Computed values

When Li₄Br₃F in #31 is calculated with r2SCAN, the E_hull is 48 meV per atom, the energy of cohesion is 3.45 eV atom⁻¹ and the crystal density is 2.93 g/cc.

When AgBi₂CuO₂S₂ in #115 is calculated with r2SCAN, the E_hull is 38 meV per atom, the energy of cohesion is 3.57 eV atom⁻¹, the crystal density is 8.37 g/cc and the ΔHf (incl. SOC) is -0.590 eV atom⁻¹.

When Rb₂SnBr₂F₄ in #139 is calculated with r2SCAN+rVV10, the E_hull is 59 meV per atom, the energy of cohesion is 3.73 eV atom⁻¹, the crystal density is 4.29 g/cc and the ΔHf (incl. SOC) is -2.438 eV atom⁻¹.

When Li₅SiP₃ in #9 is calculated with r2SCAN, the E_hull is 33 meV per atom, the energy of cohesion is 3.22 eV atom⁻¹ and the crystal density is 1.68 g/cc.

We ran r2SCAN on NaLiAlF₅ in #15 and found that its E_hull is 10 meV per atom, its energy of cohesion is 4.84 eV atom⁻¹ and its crystal density is 2.78 g/cc.

We ran r2SCAN+U on Cu₂Mn₃V(PO₄)₆ in #1 and found that its E_hull is 62 meV per atom and its crystal density is 3.56 g/cc.

We ran r2SCAN+rVV10 on BeBr₂·H₂O in #36 and found that its E_hull is 59 meV per atom, its energy of cohesion is 3.52 eV atom⁻¹ and its crystal density is 3.05 g/cc.

We ran r2SCAN on InTaTeO₅(TeO₃) in #29 and found that its E_hull is 2 meV per atom, its energy of cohesion is 4.99 eV atom⁻¹, its crystal density is 7.06 g/cc and its ΔHf (incl. SOC) is -1.839 eV atom⁻¹.

When FrIBr₂ in #166 is calculated with r2SCAN+rVV10, the E_hull is 0.0 meV per atom, the crystal density is 5.35 g/cc and the ΔHf (incl. SOC) is -1.107 eV atom⁻¹.

We ran r2SCAN+U on Ba₅Gd₈Co₄O₂₁ in #87 and found that its E_hull is 0.0 meV per atom and its crystal density is 7.51 g/cc.

We ran r2SCAN+rVV10 on C₁₂H₁₆O₃ in #2 and found that its E_hull is 131 meV per atom, its energy of cohesion is 4.75 eV atom⁻¹ and its crystal density is 1.33 g/cc.

When Tl₂AgGeCl₅ in #36 is calculated with r2SCAN+rVV10, the E_hull is 44 meV per atom, the energy of cohesion is 3.05 eV atom⁻¹, the crystal density is 5.24 g/cc and the ΔHf (incl. SOC) is -0.951 eV atom⁻¹.

We ran r2SCAN+U on CsBe₂TiF₈ in #2 and found that its E_hull is 11 meV per atom and its crystal density is 3.20 g/cc.

We ran r2SCAN+rVV10 on Ba₂SnTe₃ in #164 and found that its E_hull is 55 meV per atom, its energy of cohesion is 4.02 eV atom⁻¹, its crystal density is 5.45 g/cc and its ΔHf (incl. SOC) is -1.439 eV atom⁻¹.

When Ba₃LaBiS₆ in #167 is calculated with r2SCAN+rVV10, the E_hull is 0.0 meV per atom, the energy of cohesion is 4.95 eV atom⁻¹, the crystal density is 5.02 g/cc and the ΔHf (incl. SOC) is -2.014 eV atom⁻¹.

When Sr₂U₂O₇ in #74 is calculated with r2SCAN+U, the E_hull is 3 meV per atom and the crystal density is 7.14 g/cc.